r2SCAN meta-GGA run on Cu₃AsSe₃S [Cm] (remark: may be too low, without LO-TO splitting) finished: phonon cutoff frequency = 303 1/cm
r2SCAN+U+rVV10 run on Co(NH3)2Cl2 [C2/m] finished: phonon cutoff frequency = 3527 1/cm, frequency of the highest longitudinal optical (LO) mode at the Γ point = 3527 1/cm, first moment of the normalized phonon density of states = 1075 1/cm, Debye temperature Θ_D based on the mean phonon frequency ⟨ω⟩ = 2062 K, widest gap in the phonon density of states = 1692 1/cm, E_ZPE = 199.9 meV per atom